LDA run on W2RuNi in P4/mmm finished: average volume per atom = 13.5 A^3/atom
HSE run on ZnV0.5Fe1.5O4 in Fd-3m, random alloy finished: calculated band gap Eg = 1.94 eV
r²SCAN run on MgIn2Ga2 in P4/mbm finished: optical dielectric constant (real part, 633 nm) = -38, imaginary dielectric function ε2(633 nm) = 24
HSE run on (100)-oriented barium trisulfide surface in P-421m, outermost layer S, subsurface BaS, from the bulk band edges finished: valence band maximum below the vacuum level = 5.96 eV